First-principles data

AsCa2MgSb (Cmc2_1), T = 300 K by r2SCAN+rVV10 -> wavenumber below which vibrational modes carry 50% of the heat current 46 1/cm, wavenumber below which vibrational modes carry 90% of the heat current 114 1/cm
a-Si0.3Zn0.29Ga0.21W0.2O1.805 by r2SCAN with HSE06's shift (remark: a learned potential made the glass) -> calculated optical band gap (Tauc) 4.36 eV, refractive index (633 nm) 1.714
AlFe2Sc8 (C2/m) by r2SCAN -> average QTAIM charge of Sc 1.13 e, average QTAIM charge of Fe -3.20 e, average QTAIM charge of Al -2.62 e
Cd4S2SeTe (Cm) by PET-OMat-S (machine-learned potential) -> S-wave velocity of the polycrystalline material 1.729 km/s, elastic Debye temperature θD 187.4 K
Si (110) contacted by Ir by r2SCAN -> interfacial energy per unit area (γ_int) -1.70 J m⁻²
O5SiSrTi (C2/c) by HSE06 -> calculated min. direct gap 4.61 eV, calculated band-gap energy (incl. SOC) 4.52 eV
Mg2Ti3O8 (C2/m) by r2SCANh -> atomic volume 10.9 Å³/atom
AlBiO3 (Pcca) by HSE06 -> high-frequency dielectric constant 4.20, refractive index n 2.05, birefringence Δn 0.101, optical reflectivity at photon energies below Eg 0.118, high-frequency polarizability α∞ 8.22 Å³ per formula unit
B2Mo2Ti (P4/mbm), (110) facet by r2SCAN -> surface energy per unit area 3.42 J m⁻²
Fe2VY (P4/mmm) by r2SCAN -> optical absorption per unit volume of a small spherical particle in water between 400 and 700 nm 16 μm²/μm³, optical absorption per unit volume of a small spherical particle in water between 700 and 1350 nm 4.7 μm²/μm³
C2MgNa2O6 (R-3), (01-12) facet, O-terminated, with Na beneath, from the bulk band edges by HSE06 -> surface ionization potential 7.21 eV
Co12Mo2TaW (P-6m2), Mo-site Re (Re_Mo), 1 of 6 replaced by r2SCAN -> a-axis length 5.066 Å, c-axis length 8.217 Å, mean dopant–neighbour distance over the 12 closest atoms 2.523 Å, relative variation of the volume per atom 0.141 %